We ran r2SCAN meta-GGA on Pt1 Sc1 Sn1 (P-62c) and found that its cell volume (Z = 6) is 350.1 Å³. We ran DFT (PBEsol) on BaAgGaGe2 (I-4m2) and found that its cell volume is 221.3 Å³ and its number of atoms in the cell is 10.